Calculated properties

At the r²SCAN level, SrAl2Ge2 (space group P-3m1) shows a density of electronic states at εF of 0.050 per eV per atom.
At the r2SCAN+rVV10 level, CeAuSb2 (space group P4/nmm) shows a density of electronic states at εF of 0.47 per eV per atom.